Simulation summary

Q: What does r2SCAN give for Sr₄LaO₁₀B₃ (Cm, #8)?
A: The phonon entropy Sph(50 K) is 38 J/(mol K), the phonon entropy Sph(100 K) is 119 J/(mol K), the phonon entropy Sph(200 K) is 270 J/(mol K), the phonon entropy Sph(298 K) is 387 J/(mol K), the phonon entropy Sph(600 K) is 639 J/(mol K) and the phonon entropy Sph(1000 K) is 850 J/(mol K).

Task: estimate the r2SCAN result for BiAu₄Ag (F-43m, #216).
Answer: energy above the ground-state hull 109 meV per atom, cohesion energy 3.08 eV atom⁻¹, N(EF) 0.29 per eV per atom, band-structure Sommerfeld coefficient γ_band 4.08 mJ/(mol K²), ρ 15.12 g/cm3 and formation energy per atom including spin-orbit coupling 0.078 eV atom⁻¹

Task: estimate the PBEsol+DMFT result for RuBa₂LiO₆ (Fm-3m, #225).
Answer: Sommerfeld coefficient 20.42 mJ/(mol K²)

Q: What does r²SCAN+DMFT at 600 K with a fixed double counting give for ZrTiZn4 (F-43m) (double counting: fixed, bands: r2scan, kelvin: 600)?
A: The smaller of the magnetic-ion shares of the valence and conduction band edge states in DMFT, taken as 0 when no gap exists or a wide band sets it is 0.00 % and the electronic heat capacity coefficient by DMFT is 31.2 mJ/(mol K²).

Task: estimate the r²SCAN+rVV10 result for amorphous Sn64W20Al16 oxide (remark: a learned potential made the glass).
Answer: S_vib(300 K) 2.31 k_B per atom and zero-point energy 73.6 meV per atom

Task: estimate the PBEsol result for HgBa₂Ge (Fm-3m, #225).
Answer: softest optical mode frequency at q = 0 (negative if unstable) 52.57 cm^-1, mean linear thermal expansivity at 300 K 15.42 10⁻⁶/K, Grüneisen constant γ at 300 K 1.203, Cp (300 K) 101.12 J/(mol K) and S(298.15 K) 220.76 J/(mol K)

Q: What does r2SCAN give for CuCaSrGeSi₂ (Fmmm, #69)?
A: The energy above the ground-state hull is 17 meV per atom, the cohesion energy is 4.06 eV atom⁻¹, the N(EF) is 0.14 per eV per atom, the band-structure Sommerfeld coefficient γ_band is 1.98 mJ/(mol K²) and the ρ is 4.06 g/cm3.

Q: What does r2SCAN give for Ca4AuGa (C2/c)?
A: The energy above the ground-state hull is 52 meV per atom, the cohesion energy is 2.91 eV atom⁻¹, the N(EF) is 0.76 per eV per atom, the band-structure Sommerfeld coefficient γ_band is 10.74 mJ/(mol K²), the ρ is 3.82 g/cm3 and the formation energy per atom including spin-orbit coupling is -0.482 eV atom⁻¹.

Q: What does r2SCAN give for In₇Pd₅Ca (Imm2, #44)?
A: The energy above the ground-state hull is 66 meV per atom, the cohesion energy is 3.58 eV atom⁻¹, the N(EF) is 0.40 per eV per atom, the band-structure Sommerfeld coefficient γ_band is 12.3 mJ/(mol K²) and the ρ is 8.84 g/cm3.

Q: What does r2SCAN give for Ni2Co2Te5 (P-1)?
A: The energy above the ground-state hull is 82 meV per atom, the cohesion energy is 3.46 eV atom⁻¹, the N(EF) is 0.56 per eV per atom, the band-structure Sommerfeld coefficient γ_band is 11.88 mJ/(mol K²), the ρ is 8.04 g/cm3 and the formation energy per atom including spin-orbit coupling is -0.106 eV atom⁻¹.

Q: What does r²SCAN, harmonic, at constant volume give for Ta₂CP (P6₃/mmc, #194)?
A: The Cv (r2SCAN, harmonic, T = 298 K) is 80.8 J/(mol K).

Task: estimate the r2SCAN result for TiFe3Co4 (Pmmm).
Answer: energy above the ground-state hull 25 meV per atom, cohesion energy 4.94 eV atom⁻¹, N(EF) 0.35 per eV per atom, band-structure Sommerfeld coefficient γ_band 6.64 mJ/(mol K²) and ρ 7.89 g/cm3

Task: estimate the r²SCAN+rVV10 result for ScSr₂As₂ (Ibam, #72).
Answer: energy above the ground-state hull 86 meV per atom, cohesion energy 4.12 eV atom⁻¹, N(EF) 0.16 per eV per atom, band-structure Sommerfeld coefficient γ_band 1.90 mJ/(mol K²) and ρ 4.21 g/cm3

Q: What does PBEsol+DMFT give for ordered Ni₂Ge₀.₅Si₀.₅ (P4/mmm, #123)?
A: The Sommerfeld coefficient is 3.414 mJ/(mol K²).

Q: What does PBEsol+DMFT give for SnNb₂Hf(100) (P2₁/m, #11) (4.2 Å film)?
A: The Sommerfeld coefficient is 14.944 mJ/(mol K²).

Q: What does r2SCAN give for Au₈Mg (I4/mmm, #139)?
A: The energy above the ground-state hull is 3 meV per atom, the cohesion energy is 3.42 eV atom⁻¹, the N(EF) is 0.32 per eV per atom, the band-structure Sommerfeld coefficient γ_band is 6.75 mJ/(mol K²), the ρ is 16.94 g/cm3 and the formation energy per atom including spin-orbit coupling is -0.187 eV atom⁻¹.